DFT results

[r2SCAN with HSE06 band edges] γ-BiB3O6, substitutional chlorine on the oxygen site (Cl(O)), Wyckoff position 4e at (0.23, 0.58, 0.94) (remark: further charges may be stable): ZPL (h⁺ capture at q = 0) = 3.88 eV, Franck-Condon shift dFC for capture of a hole by a center of charge 0 = 1.19 eV, ⟨ħω⟩ (h⁺ capture, initial q = 0) = 57 meV, lower limit of the Huang-Rhys parameter for hole capture at q = 0 = 20.8, classical barrier for nonradiative hole capture in charge state 0 = 1.51 eV, emission peak energy for radiative hole capture in charge state 0 = 2.69 eV
[r2SCAN meta-GGA] full-Heusler Co2VGa, (110) face: surface energy σ = 2.47 J/m^2
[r2SCAN+rVV10] As2 Ba1 In2 [P6_3/mmc, no. 194]: Ba 5d PDOS at EF (states/eV/Ba atom) = 0.00, In 5s PDOS at EF (states/eV/In atom) = 0.001, In 5p PDOS at EF (states/eV/In atom) = 0.00, As 4s PDOS at EF (states/eV/As atom) = 0.00, As 4p PDOS at EF (states/eV/As atom) = 0.002
[r2SCAN+rVV10] Bi1 Hf1 Te1 [R-3m, no. 166]: interband contribution to ε2 at 3 eV = 7.7, interband contribution to ε2 at 5 eV = 8.7